First-principles data

Within r²SCAN, LaRuSi (space group P4/nmm) is found to have a mean Bader basin volume (La) of 26.1 Å³, a mean Bader basin volume (Ru) of 18.7 Å³ and a mean Bader basin volume (Si) of 20.1 Å³.